Q: What does PBEsol give for ZrMn2 [Fd-3m]?
A: The unit-cell volume (24 atoms) is 332.3 Å³.

Task: estimate the r2SCAN+rVV10 result for rhombohedral BiI3 [R-3].
Answer: unit-cell volume (hexagonal axes, Z = 6) 1030 Å³

Q: What does r2SCAN give for Al4Co3Fe [P4/mmm, tetragonal]?
A: The unit-cell volume (Z = 1) is 93.28 Å³ and the volume per atom is 11.66 Å³.

Q: What does SevenNet-l3i5 (machine-learned potential) give for Y2SnN [R-3m]?
A: The unit-cell volume (hexagonal axes) is 250.7 Å³, the number of atoms in the cell is 12 and the volume per atom is 20.89 Å³.

Task: estimate the HSE06 result for KMo2O8Pr [C2/c, monoclinic].
Answer: unit-cell volume 709.0 Å³ and number of formula units Z 4

Task: estimate the r2SCAN result for BaCuFTe [P4/nmm, tetragonal].
Answer: unit-cell volume 184.2 Å³ and number of formula units Z 2

Task: estimate the r2SCAN+rVV10 result for Zn5STe4 [I-4].
Answer: unit-cell volume 522.3 Å³ and number of atoms in the cell 20

Q: What does optB88-vdW give for PbSnCO [P3m1]?
A: The unit-cell volume (Z = 1) is 80.43 Å³.

Q: What does SevenNet-0 (machine-learned potential) give for MoW [Amm2]?
A: The unit-cell volume is 257.6 Å³, the number of atoms in the cell is 16 and the volume per atom is 16.10 Å³.

Q: What does PBE give for InGa2Al3N6 [Cm]?
A: The unit-cell volume is 284.2 Å³, the number of formula units Z is 2 and the volume per atom is 11.84 Å³.

Task: estimate the PBEsol result for sellaite (magnesium difluoride).
Answer: unit-cell volume (Z = 2) 65.90 Å³

Q: What does r2SCAN+rVV10 give for BrHRb2S [P2_1/m, monoclinic]?
A: The unit-cell volume (Z = 2) is 313.5 Å³ and the volume per atom is 31.35 Å³.

Q: What does PBE give for OsO2 [P42/mnm]?
A: The unit-cell volume (Z = 2) is 64.97 Å³.

Q: What does r2SCAN+D3(BJ) give for B1 gallium mononitride?
A: The unit-cell volume is 74.54 Å³ and the number of atoms in the cell is 8.

Task: estimate the r2SCAN result for BiHfMg [P4/nmm, tetragonal].
Answer: unit-cell volume (Z = 2) 143.4 Å³

Task: estimate the r2SCAN+D3(BJ) result for F2O6Sb2Ti [P-3, trigonal].
Answer: unit-cell volume 168.2 Å³ and number of formula units Z 1